DFT results

Calculations on a dilute Mn solute in HgTe (F-43m) with r2SCAN+rVV10 (remark: it replaces Hg) yield an enthalpy of solution at saturation of 0.12 eV, a solute misfit volume of -8.2 Å³ per solute atom and a solute magnetic moment of 4.4 Bohr magnetons.

With DFT-r2SCAN, we obtain for a single tin impurity atom in SrCo2Al9 (P6/mmm, No. 191) (remark: it replaces Al) an enthalpy of solution at saturation of 0.37 eV and a solute misfit volume of 5.3 Å³ per solute atom.

With DFT-r2SCAN, we obtain for a dilute Cu solute in RuIr3O8 (Immm) (remark: it replaces Ru) an enthalpy of solution at saturation of 0.75 eV, a solute misfit volume of -1.1 Å³ per solute atom and a solute magnetic moment of -0.8 Bohr magnetons.

Calculations on a single phosphorus impurity atom in ZrTi7N8 (Fm-3m, No. 225) with DFT-r2SCAN (remark: it replaces N) yield an enthalpy of solution at saturation of 2.83 eV and a solute misfit volume of 11.3 Å³ per solute atom.